compound, space group, method, elastic stiffness C11 [GPa], elastic stiffness C12 [GPa], elastic stiffness C13 [GPa], elastic stiffness C22 [GPa], elastic stiffness C23 [GPa], elastic stiffness C33 [GPa]
Pd4Pt2Cu3, C2/m, r2SCAN, 291, 151, 143, 299, 158, 247